When ScAuGaAl4 (P4/mmm) is calculated with DFT-LDA, the cell volume (7 atoms) is 119.3 Å³.

We ran PET-OMat-S (machine-learned potential) on monoclinic intermetallic In₅Sn (C2/m, No. 12) (remark: doubtful: it relaxed to a cell whose proportions differ from the given one's by over 8%) and found that its volume of the unit cell (12 atoms) is 333.5 Å³.

When UCu2Ge2 (P4/nmm) is calculated with DFT (PBEsol), the unit cell volume (10 atoms) is 162.7 Å³.

We ran DFT (PBEsol) on hexagonal intermetallic AuAg₂Sn (P-6m2, No. 187) and found that its unit cell volume is 75.12 Å³, its number of formula units Z is 1 and its volume per atom is 18.78 Å³.